GaNiBa2 (No. 160)
functional: r²SCAN+rVV10
Ni–Ga nearest-neighbor distance: 2.50 Å
Ba–Ga nearest-neighbor distance: 3.31 Å
Ba–Ni nearest-neighbor distance: 3.31 Å